First-principles data

## LiIn(CN<sub>2</sub>)<sub>2</sub> in Pbcn, orthorhombic
r2SCAN shifted to the HSE06 gap results
absorption threshold for vertical transitions at α = 1 μm⁻¹: 4.55 eV
calculated absorption onset relative to the band gap: 0.30 eV
absorption threshold for vertical transitions at α = 10 μm⁻¹: 5.09 eV
589 nm absorption coefficient due to k-conserving transitions: 0.00 per μm
photovoltaic efficiency limit of a 0.5 μm film from direct optical transitions: 0.0 %

## Pt-Mg-Al compound Pt<sub>6</sub>MgAl in Fm-3m, cubic
optB86b-vdW results
V/N: 15.0 Å³ per atom

## Sb<sub>4</sub>S<sub>2</sub>Se<sub>3</sub>Te in Pm, monoclinic
r2SCAN+D3(BJ) results
harmonic average of the effective mass of holes over crystal directions: 0.686 m0
median optical excitation energy: 2.409 eV

## cadmium gallium lead arsenide (CdGa<sub>2</sub>PbAs<sub>4</sub>) in I-42m, tetragonal
GGA-PBEsol results
formation enthalpy: -0.10 eV per atom

## MnSe (100) on a GdTaO<sub>4</sub> (001) substrate
r2SCAN+rVV10 results
separation work: 1.25 J/m2
smallest cross-interface atomic separation: 2.08 Å
interfacial dipole shift: 0.167 eV

## CsAgSeBr6 in P312
r2SCAN+rVV10 shifted to the HSE06 gap results
calculated absorption onset relative to the band gap: 0.02 eV
absorption threshold for vertical transitions at α = 10 μm⁻¹: 2.68 eV
589 nm absorption coefficient due to k-conserving transitions: 0.00 per μm
photovoltaic efficiency limit of a 0.5 μm film from direct optical transitions: 8.2 %

## La<sub>7</sub>BBr<sub>12</sub> in R-3, rhombohedral
r2SCAN+rVV10 results
⟨q<sub>Bader</sub>⟩(La): 1.60 e
⟨q<sub>Bader</sub>⟩(B): -2.31 e
⟨q<sub>Bader</sub>⟩(Br): -0.74 e

## Zr-Ni-Rh-Al compound Zr<sub>3</sub>Ni<sub>2</sub>RhAl<sub>3</sub> in P-62m, hexagonal
r²SCAN results
stiffness coefficient c<sub>11</sub>: 229 GPa
stiffness coefficient c<sub>12</sub>: 90.3 GPa
stiffness coefficient c<sub>13</sub>: 136 GPa
stiffness coefficient c<sub>33</sub>: 177 GPa
stiffness coefficient c<sub>44</sub>: 87.6 GPa

## β-nickel oxalate
HSE results
high-frequency dielectric constant ε<sub>∞</sub>: 3.16
optical refractive index: 1.78
birefringence: 0.276
optical reflectivity at photon energies below E<sub>g</sub>: 0.078
electronic polarizability volume: 6.88 Å³ per formula unit

## Mg-Fe compound MgFe<sub>2</sub> in Fd-3m, cubic
r²SCAN results
shear modulus G: 44 GPa
tensile modulus: 115 GPa

## Nb<sub>5</sub>N<sub>6</sub> (0001) on a PbTe (111) substrate, lattice match 2
r2SCAN+rVV10 results
remark: this method failed a lab check: work of separation
separation work: 1.53 J/m2

## Cu2InIrO6 in C2/c
r2SCAN+U results
5d orbital population per Ir atom (occupied states): 6.3
centroid of the occupied Ir 5d PDOS (E<sub>VBM</sub> = 0): -4.45 eV
2p orbital population per O atom (occupied states): 4.9
centroid of the occupied O 2p PDOS (E<sub>VBM</sub> = 0): -4.07 eV